{"compound": "La3As2O", "space_group": "No. 62", "method": "r²SCAN+rVV10", "E_above_hull [meV/atom]": 33, "crystal binding energy relative to isolated atoms [eV atom⁻¹]": 5.84, "N(E_F) [per eV per atom]": 0.53, "γ_bare [mJ/(mol K²)]": 7.44, "density ρ [g/cm3]": 6.24}
{"compound": "Al3IrCa3Si2", "space_group": "No. 189", "method": "r2SCAN meta-GGA", "E_above_hull [meV/atom]": 90, "crystal binding energy relative to isolated atoms [eV atom⁻¹]": 4.33, "N(E_F) [per eV per atom]": 0.70, "γ_bare [mJ/(mol K²)]": 14.76, "density ρ [g/cm3]": 4.19, "formation energy E_f calculated with spin–orbit coupling (SOC) [eV atom⁻¹]": -0.611}
{"compound": "In3PdRh2Y3", "space_group": "No. 189", "method": "r2SCAN meta-GGA", "E_above_hull [meV/atom]": 6, "crystal binding energy relative to isolated atoms [eV atom⁻¹]": 4.69, "N(E_F) [per eV per atom]": 0.57, "γ_bare [mJ/(mol K²)]": 12.15, "density ρ [g/cm3]": 8.00}
{"compound": "Al9Fe2La", "space_group": "No. 191", "method": "r2SCAN meta-GGA", "E_above_hull [meV/atom]": 33, "crystal binding energy relative to isolated atoms [eV atom⁻¹]": 4.09, "N(E_F) [per eV per atom]": 0.32, "γ_bare [mJ/(mol K²)]": 9.1, "density ρ [g/cm3]": 3.94}
{"compound": "FeEr2Si2", "space_group": "No. 12", "method": "r2SCAN meta-GGA", "E_above_hull [meV/atom]": 2, "N(E_F) [per eV per atom]": 0.36, "γ_bare [mJ/(mol K²)]": 4.25, "density ρ [g/cm3]": 7.93, "total magnetic moment without the 4f contribution [μB per formula unit]": 0.00}
{"compound": "Cr2V4Si3C3", "space_group": "No. 15", "method": "r2SCAN meta-GGA", "E_above_hull [meV/atom]": 80, "crystal binding energy relative to isolated atoms [eV atom⁻¹]": 5.63, "N(E_F) [per eV per atom]": 0.54, "γ_bare [mJ/(mol K²)]": 15.4, "density ρ [g/cm3]": 5.40}
{"compound": "Ni2Ti2Sb", "space_group": "No. 127", "method": "r2SCAN meta-GGA", "E_above_hull [meV/atom]": 102, "crystal binding energy relative to isolated atoms [eV atom⁻¹]": 4.68, "N(E_F) [per eV per atom]": 0.46, "γ_bare [mJ/(mol K²)]": 5.45, "density ρ [g/cm3]": 7.48, "formation energy E_f calculated with spin–orbit coupling (SOC) [eV atom⁻¹]": -0.437}
{"compound": "Rh2Ti3", "space_group": "No. 123", "method": "r2SCAN meta-GGA", "E_above_hull [meV/atom]": 70, "crystal binding energy relative to isolated atoms [eV atom⁻¹]": 5.64, "N(E_F) [per eV per atom]": 0.92, "γ_bare [mJ/(mol K²)]": 10.80, "density ρ [g/cm3]": 7.67}